Calculated properties

tetragonal Al4NiPtCo2 [#123]
functional: PET-OMat-S (machine-learned potential)
cell volume V: 100.0 Å³
number of atoms in the cell: 8

tetragonal EuRb2F4 [#139]
functional: DFT-r2SCAN
cell volume (Z = 2): 315.8 Å³
volume per atom: 22.56 Å³

tetragonal SiO2 [#141]
functional: optB88-vdW
volume of the unit cell (12 atoms): 105.4 Å³

orthorhombic AuRbF4 [#71]
functional: DFT-r2SCAN
volume of the unit cell: 408.4 Å³
number of formula units Z: 4